We ran r2SCAN meta-GGA on Cu4Mg7Ca3 (C2/m) and found that its plasma energy is 4.62 eV, its root mean square (RMS) electron velocity on the Fermi surface is 6.07 ×10⁵ m/s, its ρλ is 15.2 ×10⁻¹⁶ Ω m², its minimum unscreened plasma frequency is 3.73 eV, its ħω_p (max) is 5.50 eV and its best-axis ρλ is 11.3 ×10⁻¹⁶ Ω m².